DFT results

r²SCAN predicts that Fe1 Ge1 Mn2 (F4̄3m) (remark: doubtful: the run may have ended in a false, metastable or unconverged electronic or spin state; other calculations of this phase find no net moment) has a net magnetic moment of 8.14 μB/formula unit.

r²SCAN gives Mn3 O4 Rb2 (C2/c) a net magnetic moment of 0.00 μB per formula unit.

r2SCAN+rVV10 predicts that Al1 Na1 O7 P2 (P2₁/c) has a magnetic moment per formula unit of 0.00 μB.

r²SCAN gives Ca2 Co1 Nb1 O6 (P2₁/c) a magnetic moment of 0.00 μB/formula unit.